crystal	space group	case	method	remark	top zone-centre optical mode [cm-1]
SrCu2Te2	I4/mmm	-2.4% uniaxial strain along [100]	HSE12s+SOC	without LO-TO splitting	138